First-principles data

ZrVGe2 [Pbam, orthorhombic] by PET-OMat, harmonic, at constant volume, on a structure that the potential relaxed and DFT didn't → lattice specific heat Cv at 298 K (harmonic phonons, ML potential) 92.8 J/(mol K)